Task: estimate the GGA-PBE result for AgInTe2 (I-42d).
Answer: unit cell volume 558.1 Å³ and number of atoms in the cell 16

Q: What does r2SCAN+rVV10 give for NaPt (P63/mmc, #194)?
A: The unit cell volume (Z = 2) is 93.96 Å³ and the volume per atom is 23.49 Å³.

Task: estimate the r²SCAN result for Ag3InGeO5 (P-1, #2).
Answer: unit cell volume (Z = 4) 535.6 Å³

Task: estimate the r2SCAN+rVV10 result for vanadium disulfide (P63mc, #186).
Answer: unit cell volume 107.0 Å³, number of formula units Z 2 and volume per atom 17.84 Å³

Q: What does GGA-PBEsol give for Nb3Cr (Immm, #71)?
A: The unit cell volume (Z = 2) is 127.8 Å³.

Task: estimate the r²SCAN result for Ir3InAl2 (P4/mmm).
Answer: volume of the unit cell (Z = 1) 87.36 Å³

Task: estimate the GGA-PBEsol result for BaAl2ZrO6 (P4/mmm).
Answer: unit cell volume 104.8 Å³ and number of atoms in the cell 10

Task: estimate the SevenNet-0+D3(BJ) (machine-learned potential) result for Na5HCl4 (C2/m, #12).
Answer: unit cell volume 411.0 Å³ and number of atoms in the cell 20